Formula  Space group  Method  Remark  Result
In3Ga2Te3Se2  I4/mmm, #139  r2SCAN  -  unit cell volume 526.3 Å³; number of atoms in the cell 20
Ir2Co3Ag  P3m1, #156  PET-OMat-S (machine-learned potential)  -  unit cell volume 80.51 Å³; number of formula units Z 1; volume per atom 13.42 Å³
Ti2Ru3RhAl2  P4/mmm, #123  HSE06  -  unit cell volume (Z = 1) 109.6 Å³
RbMnTiS3  P-1  r2SCAN  -  unit cell volume 544.3 Å³; number of formula units Z 4
In2N  P-4m2, #115  r2SCAN  -  unit cell volume (Z = 4) 231.2 Å³; volume per atom 19.27 Å³
Ca4SnTe5  I4/mmm, #139  PET-MAD-S 1.6 (machine-learned potential)  -  unit cell volume 650.2 Å³; number of formula units Z 2
LaCuS2  R-3m, #166  MACE-MPA-0 (machine-learned potential)  -  unit cell volume (hexagonal axes, 12 atoms) 363.8 Å³
NiTiF8  P-421m, #113  r2SCAN+rVV10  -  unit cell volume (20 atoms) 228.4 Å³
zirconium monosulfide (ZrS)  P63/mmc, #194  PBEsol  -  unit cell volume 68.41 Å³; number of formula units Z 2
ZrNi3Ge2Si2  Pm, #6  MACE-MPA-0 (machine-learned potential)  -  unit cell volume (8 atoms) 118.2 Å³
AgPd7Al  Imm2  MACE-MPA-0 (machine-learned potential)  -  unit cell volume (18 atoms) 278.6 Å³
PNO  I212121, #24  PET-MAD-S 1.6 (machine-learned potential)  -  unit cell volume (12 atoms) 149.5 Å³
CsCl-type RhIn  Pm-3m, #221  r2SCAN+rVV10  -  unit cell volume (Z = 1) 32.79 Å³
Zn4Si3GeO12  Cm, #8  r2SCAN  -  unit cell volume 501.9 Å³; number of atoms in the cell 40; volume per atom 12.55 Å³
NbIBr3  Cc, #9  r2SCAN+D4  -  unit cell volume (Z = 8) 1240 Å³
WV  Pm-3m, #221  LDA  -  unit cell volume 27.64 Å³; number of formula units Z 1
Au3TeSe3Br  R3m, #160  PET-OMat-S (machine-learned potential)  -  unit cell volume (hexagonal axes) 730.1 Å³; number of formula units Z 3; volume per atom 30.42 Å³
cristobalite-like boron phosphate  -  LDA  -  unit cell volume 117.6 Å³; number of formula units Z 2
CaHg2  Imma, #74  HSE06  doubtful  unit cell volume 309.3 Å³; number of formula units Z 4
KCa2BiO5  Immm  HSE06  -  unit cell volume (Z = 2) 276.9 Å³
ScIr2In  Fm-3m, #225  PBEsol  -  unit cell volume 259.8 Å³; number of formula units Z 4
Ir5Al  P4/mmm  HSE06  -  unit cell volume (Z = 1) 86.39 Å³
ScZrNiCu  F-43m, #216  r2SCAN  -  unit cell volume 264.3 Å³; number of atoms in the cell 16
Bi2VSbO8  I-4, #82  r2SCAN  -  unit cell volume 317.2 Å³; number of atoms in the cell 24